{"formula": "monoclinic Ba₂Ti₆O₁₁N₂", "sg": "Cm, #8", "xc": "r²SCAN", "energy above the convex hull [meV atom⁻¹]": 17, "E_coh [eV atom⁻¹]": 6.57, "volumetric mass density [g/cc]": 4.71}
{"formula": "Ba2Rh2Zn3", "sg": "C2/m", "xc": "r²SCAN", "stiffness coefficient c44 [GPa]": 38.1, "stiffness coefficient c55 [GPa]": 16.6, "stiffness coefficient c66 [GPa]": 20.2, "stiffness coefficient c15 [GPa]": -8.2, "stiffness coefficient c25 [GPa]": 5.5, "stiffness coefficient c35 [GPa]": 12.9}
{"formula": "MgHgSe2", "sg": "I-42d", "case": "temperature: 300, mass of: Hg, mass: 112.4", "xc": "Boltzmann equation in r2SCAN, with Hg's mass set to 112.4", "off-diagonal share of the phonon thermal conductivity at 300 K from r2SCAN Boltzmann transport with one atomic species assigned a different mass [%]": 12.58, "four-phonon scattering fraction for heat-carrying modes at 300 K from the Boltzmann transport equation with r2SCAN and an altered atomic mass for one element [%]": 34.7, "Λ50 at 300 K (phonon BTE, r2SCAN, mass of one element changed) [nm]": 25.1, "r2SCAN phonon thermal conductivity in the a direction at 300 K from Boltzmann transport theory with one element's mass artificially altered [W/(m·K)]": 0.98, "r2SCAN lattice thermal conductivity κ_lat in the b direction at 300 K from the Boltzmann transport equation with one element's mass altered [W/(m·K)]": 0.98, "κL along c at 300 K (r2SCAN BTE, mass of one atomic species changed) [W/(m·K)]": 1.12}
{"formula": "orthorhombic ordered Mg₀.₇₅Zn₀.₂₅O", "sg": "Cmmm, #65", "xc": "r²SCAN", "Mg a-axis RMS displacement at 298 K [Å]": 0.065, "b-axis RMS displacement of Mg at 298 K [Å]": 0.065, "u_rms of Mg along c at 298 K [Å]": 0.064, "Zn a-axis RMS displacement at 298 K [Å]": 0.068, "b-axis RMS displacement of Zn at 298 K [Å]": 0.068, "u_rms of Zn along c at 298 K [Å]": 0.069}
{"formula": "tetragonal CaCuAuGe₂", "sg": "I-4m2, #119", "xc": "r²SCAN", "bulk modulus B [GPa]": 86}
{"formula": "cubic Fe₅Co₃", "sg": "Pn-3m, #224", "xc": "r²SCAN", "formation energy per atom [eV atom⁻¹]": -0.12}
{"formula": "triclinic C₁₅H₈O₇S", "sg": "P-1, #2", "xc": "r2SCAN+rVV10", "Bader volume averaged over C sites [Å³]": 9.4, "Bader volume averaged over H sites [Å³]": 5.9, "Bader volume averaged over O sites [Å³]": 15.8, "Bader volume averaged over S sites [Å³]": 4.0}
{"formula": "monoclinic Rh₃PtGa₂", "sg": "P2/m, #10", "case": "biaxially strained by +3% in the (001) plane, cell otherwise fixed", "xc": "HSE", "electronic density of states near the Fermi level (within about 0.2 eV) [states/eV per atom]": 0.512, "elastic strain energy [meV atom⁻¹]": 36.00, "average in-plane stress (tensile positive) [GPa]": 12.58}
{"formula": "TiMn2Ga4", "sg": "I4/mmm", "xc": "r²SCAN", "modulus of elasticity in shear [GPa]": 64.7, "Young's modulus (Y) [GPa]": 157, "Poisson's coefficient ν": 0.22, "volumetric mass density [g/cc]": 7.05, "bulk modulus under hydrostatic loading [GPa]": 90.6, "universal elastic anisotropy (AU)": 0.49}
{"formula": "Zn₀.₇₅Cd₀.₂₅TiO₃", "sg": "R-3, #148", "case": "disordered solid solution", "xc": "r²SCAN", "mean first-shell distance R for Zn–O pairs [Å]": 2.14, "mean first-shell distance R for Cd–O pairs [Å]": 2.27}
{"formula": "tetragonal AgCd₂InSe₄", "sg": "I-42m, #121", "xc": "HSE", "calculated energy gap [eV]": 1.19}
{"formula": "tetragonal TiAuGa₂", "sg": "P4/mmm, #123", "xc": "r²SCAN", "bulk modulus B [GPa]": 131}